Calculated properties

| formula | space group | method | max-to-min anisotropy ratio of the phonon thermal conductivity at room temperature from r²SCAN BTE calculations | lattice thermal conductivity along the least conductive direction at room temperature (BTE, r2SCAN) [W/(m K)] | average frequency-normalised phonon linewidth at room temperature (Boltzmann transport, r2SCAN) [%] | isotropic average of the lattice thermal conductivity at room temperature at the r2SCAN level [W/(m K)] |
|---|---|---|---|---|---|---|
| Mg3SeS2 | Cc | Boltzmann equation in r2SCAN | 1.22 | 12.11 | 0.68 | 13.43 |